First-principles data

YScPt2 (space group P4/mmm); DFT-r2SCAN; DOS at the Fermi level (SOC included): 0.55 per eV per atom; E_coh with spin-orbit coupling: 5.84 eV/atom
InGa5Sn (space group P4/mmm, tetragonal); DFT-r2SCAN; DOS at the Fermi level (SOC included): 0.41 per eV per atom
Y2Ru5SnB2 (space group P4/mbm, tetragonal); DFT-r2SCAN; DOS at the Fermi level (SOC included): 0.76 per eV per atom
Ag2AuGe (space group F-43m, cubic); DFT-r2SCAN; DOS at the Fermi level (SOC included): 0.19 per eV per atom
AmPt (space group Cmcm, orthorhombic); DFT-r2SCAN; DOS at the Fermi level (SOC included): 1.54 per eV per atom
SrPtSi2 (space group R-3m, rhombohedral); DFT-r2SCAN; DOS at the Fermi level (SOC included): 0.27 per eV per atom
GdPtGe (space group Pnma, orthorhombic); DFT-r2SCAN; DOS at the Fermi level (SOC included): 0.44 per eV per atom
Hf2Co2Pt (space group P4/mbm, tetragonal); DFT-r2SCAN; DOS at the Fermi level (SOC included): 0.62 per eV per atom; E_coh with spin-orbit coupling: 5.84 eV/atom
Hf3O (space group R-3c, rhombohedral); DFT-r2SCAN; DOS at the Fermi level (SOC included): 0.25 per eV per atom; E_coh with spin-orbit coupling: 6.68 eV/atom
Rb12PuO7 (space group R-3, rhombohedral); r2SCAN+rVV10; DOS at the Fermi level (SOC included): 0.10 per eV per atom
Ir5Zn2SiB2 (space group P4/mbm, tetragonal); DFT-r2SCAN; DOS at the Fermi level (SOC included): 0.13 per eV per atom; E_coh with spin-orbit coupling: 5.56 eV/atom
Au2Zn2Al (space group Cmc21, orthorhombic); DFT-r2SCAN; DOS at the Fermi level (SOC included): 0.19 per eV per atom